Calculated properties

Q: What does r2SCAN meta-GGA give for TiCoCu [I4mm]?
A: The total magnetic moment is 0.69 μB per formula unit.

Q: What does HSE06 hybrid DFT give for ZrAu2 [I4/mmm] (remark: in its own antiferromagnetic order)?
A: The magnetic moment per formula unit is 0.00 μB.

Task: estimate the r²SCAN+rVV10 result for Cs₂BaGeCl₆ [P2₁/c].
Answer: total magnetic moment 0.00 μB per formula unit

Task: estimate the DFT (PBEsol) result for LuPt₂In [Fm3̄m].
Answer: total spin moment per formula unit 0.00 μB

Q: What does HSE06+D3(BJ) give for Mn₂CoO₆ [P3̄1m] (remark: doubtful)?
A: The magnetic moment is 5.00 μB/formula unit.

Q: What does PBEsol+SOC give for Mn₂Co₃Si [P6₃/mmc]?
A: The magnetic moment per formula unit is 10.40 μB.

Task: estimate the HISS result for Fe₄RhPd₃ [P4/mmm] (remark: another spin order may be lower).
Answer: total magnetic moment 15.53 μB per formula unit

Task: estimate the r²SCAN+rVV10 result for Sr₄Bi₃F₁₇ [R3̄].
Answer: magnetic moment per formula unit 0.00 μB

Q: What does r2SCAN meta-GGA give for Ag₆MnV₂F₁₈ [P1̄] (remark: another spin order may be lower)?
A: The total magnetic moment is 5.00 μB per formula unit.

Task: estimate the HSE06 hybrid DFT result for KLaO2 [R-3m].
Answer: total magnetic moment per formula unit 0.00 μB

Q: What does r2SCAN meta-GGA give for Ca₅Pd₂Ge [Ima2]?
A: The net magnetic moment per f.u. is 0.00 μB.

Q: What does r²SCAN+rVV10 give for Tl₄InS₃ [I4/m]?
A: The total magnetic moment is 0.00 μB per formula unit.

Q: What does DFT-LDA give for RbLiRhF₆ [P312]?
A: The total spin moment per formula unit is 1.00 μB.

Q: What does r²SCAN+U give for ZnVP₂O₇ [P1̄]?
A: The total magnetic moment is 0.00 μB/formula unit.

Q: What does r2SCAN meta-GGA give for CoNi6Cu [Fm-3m]?
A: The magnetic moment is 5.85 μB/formula unit.

Task: estimate the r2SCAN meta-GGA result for Heusler LiRhGa₂.
Answer: total magnetic moment 0.00 μB/formula unit